According to r2SCAN and r2SCAN+rVV10, Ag2SrSiSe3S (P1) (remark: signs depend on the cell's orientation) has an electrons' part of the Pockels coefficient (r11) of -0.67 pm/V, an electrons' part of the Pockels coefficient (r43) of 0.17 pm/V, an electrons' part of the Pockels coefficient (r22) of -0.54 pm/V, an electrons' part of the Pockels coefficient (r32) of 0.17 pm/V, an electrons' part of the Pockels coefficient (r53) of 0.10 pm/V and an electrons' part of the Pockels coefficient (r21) of -0.05 pm/V. According to r2SCAN, ordered YAgSe0.5S1.5 (Cm) (remark: signs depend on the cell's orientation) has an electrons' part of the Pockels coefficient (r33) of 0.74 pm/V, an electrons' part of the Pockels coefficient (r51) of -0.11 pm/V, an electrons' part of the Pockels coefficient (r11) of 0.37 pm/V, an electrons' part of the Pockels coefficient (r13) of -0.11 pm/V, an electrons' part of the Pockels coefficient (r53) of -0.47 pm/V and an electrons' part of the Pockels coefficient (r42) of 0.19 pm/V. According to r2SCAN, BeZnS2 (R3m) (remark: signs depend on the cell's orientation) has an electrons' part of the Pockels coefficient (r33) of -1.09 pm/V, an electrons' part of the Pockels coefficient (r22) of 0.58 pm/V, an electrons' part of the Pockels coefficient (r51) of 0.34 pm/V and an electrons' part of the Pockels coefficient (r13) of 0.35 pm/V. According to r2SCAN, tugtupite (AlBeNa4Si4O12Cl) (remark: signs depend on the cell's orientation) has an electrons' part of the Pockels coefficient (r63) of -0.30 pm/V, an electrons' part of the Pockels coefficient (r41) of -0.30 pm/V, an electrons' part of the Pockels coefficient (r13) of -0.04 pm/V and an electrons' part of the Pockels coefficient (r51) of -0.04 pm/V. At the r2SCAN level, RhAgCaF6 (P4_2nm) (remark: signs depend on the cell's orientation) shows an electrons' part of the Pockels coefficient (r13) of 5.66 pm/V, an electrons' part of the Pockels coefficient (r51) of 5.64 pm/V and an electrons' part of the Pockels coefficient (r33) of -0.85 pm/V. At the r2SCAN level, dicopper sulfide (P4_32_12) (remark: signs depend on the cell's orientation) shows an electrons' part of the Pockels coefficient (r41) of 0.00 pm/V. At the r2SCAN level, ordered FeSe0.5S1.5 (Pm) (remark: signs depend on the cell's orientation) shows an electrons' part of the Pockels coefficient (r21) of -0.23 pm/V, an electrons' part of the Pockels coefficient (r11) of -0.26 pm/V, an electrons' part of the Pockels coefficient (r31) of -0.21 pm/V, an electrons' part of the Pockels coefficient (r13) of -0.19 pm/V, an electrons' part of the Pockels coefficient (r62) of -0.19 pm/V and an electrons' part of the Pockels coefficient (r23) of -0.19 pm/V. At the r2SCAN level, ordered inverse spinel dimagnesium titanate (remark: signs depend on the cell's orientation) shows an electrons' part of the Pockels coefficient (r41) of 0.00 pm/V. According to r2SCAN, LiSiON (Pca2_1) (remark: signs depend on the cell's orientation) has an electrons' part of the Pockels coefficient (r33) of -0.11 pm/V, an electrons' part of the Pockels coefficient (r51) of -0.09 pm/V, an electrons' part of the Pockels coefficient (r42) of -0.11 pm/V, an electrons' part of the Pockels coefficient (r13) of -0.09 pm/V and an electrons' part of the Pockels coefficient (r23) of -0.13 pm/V. At the r2SCAN and r2SCAN+rVV10 level, KAl2(PO4)2F·4H2O (Pba2) (remark: signs depend on the cell's orientation) shows an electrons' part of the Pockels coefficient (r42) of -0.37 pm/V, an electrons' part of the Pockels coefficient (r51) of -0.28 pm/V, an electrons' part of the Pockels coefficient (r13) of -0.27 pm/V, an electrons' part of the Pockels coefficient (r23) of -0.37 pm/V and an electrons' part of the Pockels coefficient (r33) of 0.08 pm/V. According to r2SCAN, Ti2Pt2InSb (I-42d) (remark: signs depend on the cell's orientation) has an electrons' part of the Pockels coefficient (r41) of 0.47 pm/V and an electrons' part of the Pockels coefficient (r63) of 0.47 pm/V. At the r2SCAN level, HoHSe (P-6m2) (remark: signs depend on the cell's orientation) shows an electrons' part of the Pockels coefficient (r22) of 0.67 pm/V. According to r2SCAN and r2SCAN+rVV10, Ga2Te3 (I41md) (remark: signs depend on the cell's orientation) has an electrons' part of the Pockels coefficient (r33) of -0.90 pm/V, an electrons' part of the Pockels coefficient (r13) of 0.55 pm/V and an electrons' part of the Pockels coefficient (r51) of 0.60 pm/V. At the r2SCAN level, TiFeTe (F-43m) (remark: signs depend on the cell's orientation) shows an electrons' part of the Pockels coefficient (r41) of 0.43 pm/V. At the r2SCAN and r2SCAN+rVV10 level, ordered YAgTe1.5S0.5 (Cm) (remark: signs depend on the cell's orientation) shows an electrons' part of the Pockels coefficient (r33) of -3.17 pm/V, an electrons' part of the Pockels coefficient (r11) of 3.25 pm/V, an electrons' part of the Pockels coefficient (r42) of -0.86 pm/V, an electrons' part of the Pockels coefficient (r23) of -0.80 pm/V, an electrons' part of the Pockels coefficient (r31) of -0.71 pm/V and an electrons' part of the Pockels coefficient (r53) of -0.68 pm/V.